formula	space group	method	result
Y4InZn	P4/mmm	SevenNet-0 (machine-learned potential)	cell volume V 166.2 Å³; number of formula units Z 1
KTlO2	P-3m1	PBEsol	cell volume V 63.33 Å³; number of atoms in the cell 4
Cr3FeS4	I-42m	MACE-MPA-0 (machine-learned potential)	cell volume V 296.4 Å³; number of atoms in the cell 16
Li4Ag2Te3	P-3m1	r²SCAN+D4	cell volume V 208.8 Å³; number of formula units Z 1; volume per atom 23.20 Å³
TlTb5Te4	I4/m	r2SCAN	cell volume V (Z = 2) 593.2 Å³; volume per atom 29.66 Å³
Y4Au3Sb	I4/mmm	BEEF-vdW	cell volume V 393.3 Å³; number of atoms in the cell 16
TaSiSb	P4/nmm	PBEsol	cell volume V 107.3 Å³; number of atoms in the cell 6
Ge3Si	C2/m	r2SCAN	cell volume V 353.0 Å³; number of formula units Z 4
tetragonal Mo2B	I4/mcm	PET-OMAD-S (machine-learned potential)	cell volume V (Z = 4) 143.3 Å³; volume per atom 11.94 Å³
calcium metavanadate (CaV2O6)	P4/mmm	HSE06	cell volume V (Z = 1) 100.2 Å³
PbNi3S2	R-3m	r2SCAN	cell volume V (hexagonal axes, 18 atoms) 338.4 Å³
HgTe	F-43m	PET-MAD-S 1.6 (machine-learned potential)	cell volume V (Z = 4) 284.8 Å³
ZrMoSi2	P2_1/m	PBEsol	cell volume V 124.6 Å³; number of atoms in the cell 8
Tl2Ga3P3S3	Pm	HSE06	cell volume V 262.2 Å³; number of atoms in the cell 11
TaNbN2	P3m1	MACE-MPA-0 (machine-learned potential)	cell volume V 51.02 Å³; number of formula units Z 1
Ta2CuAl5	P4/mmm	PBE	cell volume V (8 atoms) 126.3 Å³